Calculated properties

When Al4P3As (space group R3m) (at 6 GPa) is calculated with DFT (r2SCAN), the volume is 19.8 Å³ per atom.

We ran r²SCAN+rVV10 on tetragonal Ag6CdTe4 (space group I-42m) and found that its volume is 24.2 Å³ per atom.

We ran DFT (r2SCAN) on hexagonal MgRhP (space group P-62m) and found that its volume is 14.5 Å³ per atom.

When orthorhombic Rb2FeSe2 (space group Ibam) is calculated with r²SCAN+rVV10, the volume is 31.1 Å³ per atom.

We ran DFT (r2SCAN) on tetragonal PbSc4Te3 (space group I4/mmm) and found that its volume is 25.8 Å³ per atom.

We ran DFT (r2SCAN) on orthorhombic As2S5 (space group Fdd2) and found that its volume is 30.3 Å³ per atom.

We ran r²SCAN+rVV10 on rhombohedral Ba10N5AtBr4 (space group R-3m) and found that its volume is 29.5 Å³ per atom.

We ran DFT (r2SCAN) on tetragonal La4Si2O7Se3 (space group I4_1/amd) and found that its volume is 17.4 Å³ per atom.